Calculated properties

According to GGA-PBE, Eu2MgPd2 (space group Immm, #71) has a unit cell volume (Z = 2) of 242.7 Å³. At the r2SCAN+U+rVV10 level, Tl4FeCl6 (space group Cc) shows a unit cell volume (44 atoms) of 1246 Å³. According to GGA-PBEsol, Zn6SeS2Te3 (space group P31m, #157) has a unit cell volume of 287.6 Å³, a number of atoms in the cell of 12 and a volume per atom of 23.96 Å³. According to GGA-PBEsol, Ga4Al3P4As3 (space group R3m) has a unit cell volume (hexagonal axes, Z = 3) of 893.9 Å³. According to GGA-PBEsol, Rb2HfClBr5 (space group I4mm, #107) has a unit cell volume of 584.3 Å³ and a number of formula units Z of 2. At the r²SCAN level, TiC3O8 (space group C2, #5) shows a unit cell volume of 213.2 Å³, a number of formula units Z of 2 and a volume per atom of 8.883 Å³. At the r2SCAN+SOC level, Ag2ZnF4 (space group I-4, #82) shows a unit cell volume (14 atoms) of 285.4 Å³. According to r2SCAN+rVV10, Rb2PrErTe4 (space group P2/m, #10) has a unit cell volume of 302.1 Å³, a number of formula units Z of 1 and a volume per atom of 37.76 Å³.